Computed values

r2SCAN+rVV10 gives a bilayer with LaOCl on top of ZrSe3 a binding energy per unit area of 12.7 meV/Å^2, a vdW gap width of 3.43 Å and an interlayer dipole step of -0.0256 eV.
r2SCAN+rVV10 predicts that HfS2 on MoSeS has a binding energy per unit area of 15.5 meV/Å^2, a vdW gap width of 3.34 Å and an interlayer dipole step of -0.00278 eV.
r2SCAN+rVV10 predicts that a bilayer with W0.25Mo0.75Se2 on top of MoSSe has a binding energy per unit area of 17.47 meV/Å^2, a vdW gap width of 3.545 Å and an interlayer dipole step of 0.022 eV.
r2SCAN+rVV10 gives a bilayer with PtSSe on top of HfSe2 a binding energy per unit area of 14.35 meV/Å^2, a vdW gap width of 3.461 Å and an interlayer dipole step of -0.033 eV.
r2SCAN+rVV10 gives a bilayer with MgAl2S4 on top of ZrNCl a binding energy per unit area of 12.50 meV/Å^2, a vdW gap width of 3.436 Å and an interlayer dipole step of 0.021 eV.
r2SCAN+rVV10 predicts that a bilayer with MoTe2 on top of Sb2Te3 has a binding energy per unit area of 16.4 meV/Å^2, a vdW gap width of 3.68 Å and an interlayer dipole step of -0.0260 eV.
r2SCAN+rVV10 predicts that a bilayer with PdSe2 on top of WSSe has a binding energy per unit area of 15.99 meV/Å^2, a vdW gap width of 3.393 Å and an interlayer dipole step of 0.066 eV.
r2SCAN+rVV10 gives a bilayer with PtTeSe on top of SiH a binding energy per unit area of 8.81 meV/Å^2, a vdW gap width of 2.704 Å and an interlayer dipole step of 0.083 eV.
r2SCAN+rVV10 predicts that BiTeI on InSe has a binding energy per unit area of 10.64 meV/Å^2 and a vdW gap width of 3.612 Å.
r2SCAN+rVV10 predicts that ZrSe2 on PtTeSe has a binding energy per unit area of 14.6 meV/Å^2, a vdW gap width of 3.36 Å and an interlayer dipole step of 0.0291 eV.
r2SCAN+rVV10 predicts that a bilayer with InSe on top of GaS has a binding energy per unit area of 11.9 meV/Å^2, a vdW gap width of 3.47 Å and an interlayer dipole step of 0.0547 eV.
r2SCAN+rVV10 predicts that a bilayer with LaOBr on top of MoO3 has a binding energy per unit area of 7.49 meV/Å^2 and a vdW gap width of 3.08 Å.
r2SCAN+rVV10 predicts that a bilayer with W0.25Mo0.75Se2 on top of ZrSSe has a binding energy per unit area of 15.70 meV/Å^2, a vdW gap width of 3.474 Å and an interlayer dipole step of -0.095 eV.
r2SCAN+rVV10 predicts that a bilayer with MoSeS on top of PbI2 has a binding energy per unit area of 11.9 meV/Å^2, a vdW gap width of 3.53 Å and an interlayer dipole step of 0.0941 eV.
r2SCAN+rVV10 predicts that a bilayer with MoS2 on top of PtTeS has a binding energy per unit area of 16.4 meV/Å^2, a vdW gap width of 3.29 Å and an interlayer dipole step of -0.104 eV.
r2SCAN+rVV10 predicts that a bilayer with MgBr2 on top of MoSTe has a binding energy per unit area of 12.3 meV/Å^2, a vdW gap width of 3.82 Å and an interlayer dipole step of -0.0831 eV.
r2SCAN+rVV10 predicts that WSeTe on HfSe2 (remark: unreliable, as it has next to no gap) has a binding energy per unit area of 15.89 meV/Å^2, a vdW gap width of 3.688 Å and an interlayer dipole step of -0.253 eV.
r2SCAN+rVV10 gives CdBr2 on HfSe3 a binding energy per unit area of 12.3 meV/Å^2, a vdW gap width of 3.55 Å and an interlayer dipole step of -0.0212 eV.
r2SCAN+rVV10 predicts that PtTeSe on PtSSe has a binding energy per unit area of 15.3 meV/Å^2, a vdW gap width of 3.38 Å and an interlayer dipole step of 0.119 eV.
r2SCAN+rVV10 predicts that a bilayer with MoSi2N4 on top of In2Se3-oct has a binding energy per unit area of 16.36 meV/Å^2, a vdW gap width of 3.422 Å and an interlayer dipole step of -0.295 eV.
r2SCAN+rVV10 predicts that GaGeTe on HfSeS has a binding energy per unit area of 13.35 meV/Å^2, a vdW gap width of 3.529 Å and an interlayer dipole step of -0.14 eV.
r2SCAN+rVV10 predicts that a bilayer with W0.25Mo0.75Te2 on top of WSTe has a binding energy per unit area of 17.6 meV/Å^2, a vdW gap width of 3.96 Å and an interlayer dipole step of 0.0658 eV.
r2SCAN+rVV10 predicts that a bilayer with PtS2 on top of MoSeTe has a binding energy per unit area of 16.04 meV/Å^2, a vdW gap width of 3.637 Å and an interlayer dipole step of 0.174 eV.
r2SCAN+rVV10 gives a bilayer with HfS3 on top of WSi2N4 a binding energy per unit area of 19.70 meV/Å^2, a vdW gap width of 3.315 Å and an interlayer dipole step of 0.075 eV.
r2SCAN+rVV10 gives a bilayer with ZrSeS on top of WSi2N4 a binding energy per unit area of 16.8 meV/Å^2, a vdW gap width of 3.30 Å and an interlayer dipole step of 0.115 eV.
r2SCAN+rVV10 gives BiI3 on WSi2N4 a binding energy per unit area of 13.6 meV/Å^2, a vdW gap width of 3.54 Å and an interlayer dipole step of 0.0611 eV.
r2SCAN+rVV10 gives a bilayer with CdBr2 on top of HfSeS a binding energy per unit area of 11.2 meV/Å^2, a vdW gap width of 3.40 Å and an interlayer dipole step of -0.0554 eV.
r2SCAN+rVV10 gives ZrNCl on Mo0.75W0.25S2 a binding energy per unit area of 14.8 meV/Å^2, a vdW gap width of 3.36 Å and an interlayer dipole step of -0.0754 eV.